Calculated properties

crystal & theory & computed band gap [eV] \\
\hline
Ca$_3$Sc$_2$Si$_3$O$_{12}$ garnet & DD-r2SCANH & 7.64 \\